First-principles data

compound & space group & theory & result \\
\hline
barium yttrium oxide (BaY2O4) & Cmcm, #63 & r2SCAN & mean atoms-in-molecules (AIM) basin volume for Ba 22.4 Å3; mean atoms-in-molecules (AIM) basin volume for Y 12.8 Å3; mean atoms-in-molecules (AIM) basin volume for O 15.7 Å3 \\
PbEu2I6 & R-3m, #166 & r2SCAN+rVV10 & mean atoms-in-molecules (AIM) basin volume for Pb 26.9 Å3; mean atoms-in-molecules (AIM) basin volume for Eu 22.1 Å3; mean atoms-in-molecules (AIM) basin volume for I 52.2 Å3 \\
Ba8Ag2Ga & Cm & r2SCAN & mean atoms-in-molecules (AIM) basin volume for Ba 47.7 Å3; mean atoms-in-molecules (AIM) basin volume for Ag 54.9 Å3; mean atoms-in-molecules (AIM) basin volume for Ga 57.3 Å3 \\
Fr2MoOF5 & I4mm, #107 & r2SCAN+U & mean atoms-in-molecules (AIM) basin volume for Fr 40.3 Å3; mean atoms-in-molecules (AIM) basin volume for Mo 9.3 Å3; mean atoms-in-molecules (AIM) basin volume for O 17.9 Å3; mean atoms-in-molecules (AIM) basin volume for F 16.6 Å3 \\
Na2CeSn3Se6 & C2/m, #12 & r2SCAN+rVV10 & mean atoms-in-molecules (AIM) basin volume for Na 9.7 Å3; mean atoms-in-molecules (AIM) basin volume for Ce 20.0 Å3; mean atoms-in-molecules (AIM) basin volume for Sn 23.4 Å3; mean atoms-in-molecules (AIM) basin volume for Se 34.8 Å3 \\
HoAgS2 & P43212 & r2SCAN & mean atoms-in-molecules (AIM) basin volume for Ag 20.8 Å3; mean atoms-in-molecules (AIM) basin volume for Ho 15.2 Å3; mean atoms-in-molecules (AIM) basin volume for S 26.7 Å3 \\
Cs3Cu3Ta2S8 & C2, #5 & r2SCAN+rVV10 & mean atoms-in-molecules (AIM) basin volume for Cs 37.4 Å3; mean atoms-in-molecules (AIM) basin volume for Cu 13.9 Å3; mean atoms-in-molecules (AIM) basin volume for Ta 13.9 Å3; mean atoms-in-molecules (AIM) basin volume for S 31.2 Å3 \\
Sr2RuZnN & P4/mmm & r2SCAN & mean atoms-in-molecules (AIM) basin volume for Sr 19.2 Å3; mean atoms-in-molecules (AIM) basin volume for Ru 27.4 Å3; mean atoms-in-molecules (AIM) basin volume for Zn 31.1 Å3; mean atoms-in-molecules (AIM) basin volume for N 13.2 Å3 \\